According to HSEsol, rock-salt EuS has a calculated direct band gap of 0.67 eV.